DFT results

When ordered VI0.5Br1.5 (No. 7) is calculated with r2SCAN, the unit cell volume is 319.1 Å³ and the number of atoms in the cell is 12.

When InSc2BN4 (No. 65) is calculated with PBE, the volume of the conventional unit cell is 174.5 Å³, the number of formula units Z is 2 and the volume per atom is 10.91 Å³.

When TiPb15O17 (No. 25) is calculated with r2SCAN+rVV10, the volume of the conventional unit cell (Z = 1) is 615.4 Å³.

We ran PBE on YNbMo2 (P2/m) and found that its unit-cell volume (Z = 1) is 77.09 Å³ and its volume per atom is 19.27 Å³.

We ran LDA on Co2YSb2 (No. 139) and found that its volume of the conventional unit cell (Z = 2) is 181.7 Å³.

We ran MACE-MPA-0 (machine-learned potential) on VW2Si6 (Immm) and found that its cell volume V is 240.2 Å³ and its number of formula units Z is 2.

When Fe2C2N3H3F5 (No. 15) is calculated with r2SCAN, the conventional cell volume is 642.6 Å³ and the number of atoms in the cell is 60.

When LaPdAuSn2 (P21/m) is calculated with PET-OMat-S (machine-learned potential), the unit cell volume is 239.8 Å³, the number of atoms in the cell is 10 and the volume per atom is 23.98 Å³.

We ran r2SCAN on BaMnZnF6 (P312) and found that its volume of the unit cell is 144.2 Å³ and its number of atoms in the cell is 9.

We ran Stillinger-Weber (force field) on Zn2SeTe (I-42d) and found that its unit-cell volume is 409.7 Å³ and its number of atoms in the cell is 16.

We ran optB86b-vdW on RhAs3 (rhodium triarsenide) (No. 204) and found that its conventional cell volume (Z = 8) is 617.9 Å³.

We ran r2SCAN on AuNaTe (No. 51) and found that its volume of the unit cell (Z = 2) is 181.9 Å³.

We ran HSE06 on CuNiZr4 (No. 65) and found that its unit-cell volume is 227.4 Å³, its number of formula units Z is 2 and its volume per atom is 18.95 Å³.

When MgGa2GeSb4 (I-42m) is calculated with r2SCAN+rVV10, the cell volume (Z = 2) is 475.7 Å³.

We ran r2SCAN on NiFeCr3SiC (No. 216) and found that its conventional cell volume is 1220 Å³ and its number of atoms in the cell is 112.

When GeSi3O8 (No. 10) is calculated with PBEsol, the volume of the conventional unit cell is 99.93 Å³ and the number of formula units Z is 1.

We ran r2SCAN on Si8P5S2 (No. 12) and found that its unit cell volume (Z = 4) is 1673 Å³.

We ran HSE06 on ordered MgMnSi0.5Ge0.5 (No. 74) (remark: not the ground state) and found that its unit cell volume (24 atoms) is 440.9 Å³.

When AlHgO2 (No. 166) is calculated with PET-MAD-S 1.6 (machine-learned potential), the volume of the unit cell (hexagonal axes) is 137.6 Å³ and the number of formula units Z is 3.

We ran SevenNet-0 (machine-learned potential) on Co2RhLiC (No. 123) and found that its volume of the unit cell (5 atoms) is 56.32 Å³.

When Hf5BN4 (No. 87) is calculated with r2SCAN, the unit cell volume is 240.8 Å³ and the number of atoms in the cell is 20.

We ran TPSS on GeSi2 (No. 12) and found that its unit cell volume (Z = 4) is 255.3 Å³ and its volume per atom is 21.27 Å³.

We ran SevenNet-0 (machine-learned potential) on Fe3SrBa2O9 (No. 164) and found that its unit cell volume is 191.4 Å³, its number of atoms in the cell is 15 and its volume per atom is 12.76 Å³.

When AgIn6Sn2 (C2/m) is calculated with r2SCAN, the unit cell volume (18 atoms) is 480.4 Å³.

When RhPdCu2ZnAl3 (P4mm) is calculated with r2SCAN, the unit cell volume (8 atoms) is 105.5 Å³.

We ran r2SCAN+rVV10 on AuTl2Bi (Cmcm) and found that its cell volume is 461.0 Å³, its number of formula units Z is 4 and its volume per atom is 28.81 Å³.

When HfSnSiGeO7 (No. 1) is calculated with HSE06, the volume of the unit cell is 145.4 Å³ and the number of formula units Z is 1.

We ran MS2 on RuSe2 (Pa-3) and found that its volume of the unit cell is 210.2 Å³, its number of formula units Z is 4 and its volume per atom is 17.52 Å³.

We ran AM05 on zinc-blende indium nitride and found that its conventional cell volume is 127.2 Å³, its number of formula units Z is 4 and its volume per atom is 15.90 Å³.

When Lu4Ge3 (No. 220) is calculated with r2SCAN, the volume of the conventional unit cell (28 atoms) is 633.4 Å³.

When Cr3Te4 (No. 12) is calculated with PBEsol, the cell volume V (14 atoms) is 322.4 Å³.

We ran PBEsol on Ni2YP2 (No. 139) and found that its cell volume V (10 atoms) is 136.5 Å³.